DFT results

Within the study of doping limits (r²SCAN, against HSE06's band edges), ilmenite-type MgGeO₃ [R3̄] is found to have an E_CBM − E_pin for n-type doping of 1.16 eV and a p-type doping limit above the VBM of 1.99 eV.